Formula  Space group  System  Method  Result
TiPtAuCu(100) surface  I-4m2  film thickness 5.8 Å  PBEsol+DMFT  electronic heat capacity coefficient γ 9.688 mJ/(mol K²)
Ag<sub>3</sub>In with lead occupying 2 out of 5 indium sites  -  -  r2SCAN meta-GGA  volume change on forming from the elements -4.90 %; heat of formation 0.0193 eV/atom; energy above competing phases 0.047 eV/atom